{"compound": "La3Pd4Sn4", "space_group": "Immm, no. 71", "method": "r²SCAN", "minimum palladium–tin bond distance d_min [Å]": 2.63, "minimum lanthanum–palladium bond distance d_min [Å]": 3.35}
{"compound": "BiLa3Ni3", "space_group": "P63/m, no. 176", "method": "r²SCAN", "d_NN(Ni–Ni) [Å]": 2.43, "minimum lanthanum–nickel bond distance d_min [Å]": 2.82, "minimum lanthanum–bismuth bond distance d_min [Å]": 3.49}
{"compound": "GaSbO4", "space_group": "Cmmm", "method": "r²SCAN", "minimum antimony–oxygen bond distance d_min [Å]": 1.96, "minimum gallium–oxygen bond distance d_min [Å]": 1.97}
{"compound": "ordered AgBSe0.5S1.5", "space_group": "C2, no. 5", "method": "r²SCAN", "minimum boron–sulfur bond distance d_min [Å]": 1.93, "minimum boron–selenium bond distance d_min [Å]": 2.12, "minimum silver–sulfur bond distance d_min [Å]": 2.53}
{"compound": "Ca2LaN2", "space_group": "R-3m", "method": "r2SCAN+rVV10", "minimum calcium–nitrogen bond distance d_min [Å]": 2.45, "minimum lanthanum–nitrogen bond distance d_min [Å]": 2.62}
{"compound": "BiF8Ir", "space_group": "P21/m, no. 11", "method": "r2SCAN+rVV10", "minimum iridium–fluorine bond distance d_min [Å]": 1.85, "minimum bismuth–fluorine bond distance d_min [Å]": 2.19}
{"compound": "IrPaS4", "space_group": "Cccm, no. 66", "method": "r²SCAN", "minimum iridium–sulfur bond distance d_min [Å]": 2.41, "minimum protactinium–sulfur bond distance d_min [Å]": 2.62}
{"compound": "RbZnTiCl6", "space_group": "C2", "method": "r2SCAN+U+rVV10", "minimum titanium–chlorine bond distance d_min [Å]": 2.42, "minimum zinc–chlorine bond distance d_min [Å]": 2.43, "minimum rubidium–chlorine bond distance d_min [Å]": 3.23}